DFT results

CuSn4 (Ccce); PET-OMat-S (machine-learned potential); cell volume V (20 atoms) 500.5 Å³; volume per atom 25.02 Å³
MgSn2As2 (Cmc21); PBEsol; cell volume V (20 atoms) 484.0 Å³; volume per atom 24.20 Å³
TaHf$_2$Se$_4$Te$_2$ (C2/m, monoclinic); rev-vdW-DF2; cell volume V (18 atoms) 475.3 Å³; volume per atom 26.40 Å³
Co3Pt (Pm-3m); HSE06 (remark: doubtful: the cell isn't fully relaxed); cell volume V 50.81 Å³; number of formula units Z 1
CuAg$_2$W (P4/mmm, tetragonal); LAK; cell volume V (Z = 1) 65.20 Å³
Nb$_2$OTe$_2$ (P2$_1$/m, monoclinic); r2SCAN+rVV10; cell volume V (70 atoms) 1562 Å³; volume per atom 22.32 Å³
Ta3ZrW2C3 (P3m1); BEEF-vdW; cell volume V (Z = 1) 125.0 Å³
AgIrSc$_2$ (P4/mmm, tetragonal); r²SCAN; cell volume V (4 atoms) 72.95 Å³; volume per atom 18.24 Å³
Co3Bi (P-1); r2SCAN+rVV10; cell volume V 1061 Å³; number of atoms in the cell 64; volume per atom 16.58 Å³
ZnB4N4 (P-3m1); r²SCAN; cell volume V 184.1 Å³; number of atoms in the cell 18
Cu$_3$ScMg$_2$ (P4/mmm, tetragonal); PBEsol; cell volume V 93.83 Å³; number of formula units Z 1
FeIr3Ni2 (P3m1); PET-OMat-S (machine-learned potential); cell volume V 77.24 Å³; number of formula units Z 1
Cr$_2$V (Fd$\bar{3}$m, cubic); PBEsol; cell volume V 291.1 Å³; number of atoms in the cell 24; volume per atom 12.13 Å³
FeGd$_2$C$_2$Br (Amm2, orthorhombic); r2SCAN+rVV10; cell volume V (12 atoms) 211.3 Å³
Zr3TiO8 (Cmmm); r²SCAN; cell volume V 294.1 Å³; number of atoms in the cell 24; volume per atom 12.26 Å³
Bi$_8$Ga$_{15}$MnP$_8$ (C2, monoclinic); r2SCAN+rVV10; cell volume V 1603 Å³; number of formula units Z 2; volume per atom 25.04 Å³
TcCoNa$_2$O$_4$ (P2/m, monoclinic); r2SCAN+U; cell volume V (Z = 1) 87.20 Å³; volume per atom 10.90 Å³
Zn$_3$BeS$_3$Se (P3m1, trigonal); PBEsol; cell volume V 150.0 Å³; number of atoms in the cell 8
CuNaC$_2$ (P4/mmm, tetragonal); HSE06; cell volume V 71.05 Å³; number of formula units Z 1
Mg3MoO6 (R3); r²SCAN; cell volume V (hexagonal axes, 30 atoms) 312.8 Å³; volume per atom 10.43 Å³
Sn$_4$AsTe$_2$S (P2/m, monoclinic); r2SCAN+rVV10; cell volume V 218.6 Å³; number of formula units Z 1; volume per atom 27.32 Å³
MoTa$_3$ (P4/nmm, tetragonal); r2SCAN+SOC; cell volume V 138.6 Å³; number of formula units Z 2
TiTl$_2$O$_3$ (Pnma, orthorhombic); r2SCAN+U; cell volume V (24 atoms) 466.6 Å³
Na$_2$GeWN$_4$ (Pmn2$_1$, orthorhombic); r²SCAN; cell volume V 225.9 Å³; number of atoms in the cell 16; volume per atom 14.12 Å³
BiPbO$_3$ (Pm$\bar{3}$m, cubic); PBEsol; cell volume V (Z = 1) 80.27 Å³
PtRb$_2$S$_2$ (Immm, orthorhombic); PBEsol; cell volume V (10 atoms) 256.1 Å³; volume per atom 25.61 Å³
Sn$_2$Ag$_3$Pd$_3$ (Pmm2, orthorhombic); MACE-MPA-0 (machine-learned potential); cell volume V 142.3 Å³; number of formula units Z 1
Pd4Ni4Sn3Ge (Cm); MACE-MPA-0 (machine-learned potential); cell volume V 373.0 Å³; number of atoms in the cell 24; volume per atom 15.54 Å³
CoSmSi (P4/nmm, tetragonal); r²SCAN; cell volume V (6 atoms) 110.2 Å³; volume per atom 18.36 Å³
TiHf$_3$Se$_8$ (P1, triclinic); PBEsol; cell volume V 261.1 Å³; number of formula units Z 1; volume per atom 21.76 Å³
ZrAg$_2$K$_2$Se$_4$ (C2/m, monoclinic); LDA; cell volume V 419.9 Å³; number of formula units Z 2
MnO(OH) (Pmn21); r2SCAN+rVV10; cell volume V 137.1 Å³; number of atoms in the cell 16